1. Zr6CoAs2 in P-62m, (11-20) surface, ending in 2 Zr over CoAs2: r²SCAN work function φ 3.20 eV
2. La3Ni3Zn in Cmcm, (100) surface, ending in La3Ni3Zn over La3Ni3Zn: r²SCAN work function φ 2.77 eV
3. rhombohedral CoNiSi4 in #166, (01-12) surface, without spin polarization: r²SCAN work function φ 4.99 eV
4. monoclinic GeSc6Te5 in #12, (010) surface, thickness t = 18.3 Å: GGA-PBEsol work function φ 3.35 eV
5. orthorhombic AsS4Sc5 in #71, (001) surface, terminated by half a plane of ScS, with ScAs beneath: r²SCAN work function φ 2.78 eV
6. tetragonal Fe4P2Sc in #136, (001) surface, thickness t = 3.5 Å: r²SCAN work function φ 3.97 eV
7. tetragonal Au2BaSn2 in #129, (112) surface: r²SCAN work function φ 3.69 eV
8. LiPtAl2 in Fm-3m, (221) surface: r²SCAN work function φ 3.78 eV
9. Pt2In3 in P-3m1, (01-12) surface: r²SCAN work function φ 4.25 eV
10. orthorhombic CoGa2Sc in #63, (001) surface, Ga-terminated, with ScCo beneath: r²SCAN work function φ 4.45 eV
11. tetragonal Ir2LaNbTi in #119, (101) surface, terminated by half a plane of La, with Nb beneath: r²SCAN work function φ 3.02 eV
12. Sc4Te4Se in C2/m, (110) surface, 3.8 Å film: SG4 work function φ 3.97 eV